Simulation summary

Compound  Space group  Functional  Conventional cell volume (Z = 5) [Å³]
AlCu  P-1  EAM (force field)  134.4